Calculated properties

Formula & Symmetry & Method & Tc for a Coulomb pseudopotential of 0.10 with 4f moments neglected [K] & Tc for a Coulomb pseudopotential of 0.16 with 4f moments neglected [K] \\
\hline
GaNiPr & Pnma & r²SCAN & 2.2 & 0.83 \\